Computed values

| crystal | space group | method | remark | result |
|---|---|---|---|---|
| Cu2InGaO4 | C2/m, #12 | DFT-r2SCAN | - | cell volume 197.7 Å³; number of atoms in the cell 16; volume per atom 12.36 Å³ |
| TiNbPd14 | P4/mmm, #123 | DFT-r2SCAN | - | unit-cell volume 240.0 Å³; number of formula units Z 1 |
| Ba6Au3Sb2As | C2/c, #15 | DFT-r2SCAN | - | cell volume V 1633 Å³; number of atoms in the cell 48; volume per atom 34.03 Å³ |
| PdPb2 | I4/mcm, #140 | r2SCANh | - | volume of the unit cell 280.9 Å³; number of formula units Z 4 |
| TiPtSi | P63mc, #186 | DFT-r2SCAN | - | unit cell volume 92.26 Å³; number of formula units Z 2 |
| Nb2I6Cl | P-1, #2 | r2SCAN+D4 | - | unit-cell volume 615.6 Å³; number of atoms in the cell 18; volume per atom 34.20 Å³ |
| Na2AlH5 | P4/mmm | DFT-PBEsol | - | cell volume (8 atoms) 96.37 Å³ |
| Ge2SSe | Pmm2 | DFT-PBE | - | unit cell volume 89.21 Å³; number of formula units Z 1 |
| K2VF7 | Cmme, #67 | r2SCAN+rVV10 | - | unit cell volume (40 atoms) 608.0 Å³; volume per atom 15.20 Å³ |
| La3MnFeS7 | P63, #173 | DFT-r2SCAN | - | volume of the conventional unit cell 549.1 Å³; number of formula units Z 2 |
| anti-K2NiF4-type Ca4Sb2O | - | DFT-r2SCAN | - | cell volume V 357.6 Å³; number of formula units Z 2 |
| Ca4AsNbS8 | C2/m, #12 | DFT-PBE | - | conventional cell volume 660.5 Å³; number of formula units Z 2 |
| Mg2Sr | I41/amd, #141 | PBEsol+U | - | cell volume V (12 atoms) 365.7 Å³; volume per atom 30.47 Å³ |
| Au2AgCu2Zn2 | C2/m, #12 | DFT-r2SCAN | - | unit-cell volume (Z = 2) 205.2 Å³; volume per atom 14.66 Å³ |
| beta-AgVO3 | Cm | PBE+U | - | volume of the conventional unit cell (Z = 8) 525.6 Å³; volume per atom 13.14 Å³ |
| Sr4Au4BiSb3 | P-43m | DFT-HSE06 | - | cell volume 348.4 Å³; number of formula units Z 1 |
| As3SbSe2Te4 | Cm | HSE06+D3 | doubtful: the cell's symmetry or starting geometry may have kept it from a lower structure | unit cell volume 539.0 Å³; number of formula units Z 2 |
| ScTiCu4 | P4/nmm, #129 | DFT-PBE | - | unit cell volume 174.4 Å³; number of formula units Z 2; volume per atom 14.53 Å³ |
| InSr2VO6 | P4/mmm, #123 | PET-MAD-S 1.6 (machine-learned potential) | - | volume of the unit cell (Z = 1) 128.1 Å³ |
| Ba3ZrTi2O9 | Cmm2 | PW91 | - | cell volume (Z = 2) 419.8 Å³ |
| AuPaCl6 | P-1, #2 | r2SCAN+rVV10 | - | cell volume V (8 atoms) 224.6 Å³ |
| NiRhCo2 | P3m1 | SevenNet-l3i5 (machine-learned potential) | - | volume of the conventional unit cell 47.67 Å³; number of formula units Z 1 |
| Hg3Cd4Te6I2 | P3m1 | r2SCAN+rVV10 | - | conventional cell volume (15 atoms) 533.5 Å³; volume per atom 35.57 Å³ |
| TiMo4 | I4/m, #87 | EAM (force field) | - | unit cell volume (Z = 2) 159.2 Å³; volume per atom 15.92 Å³ |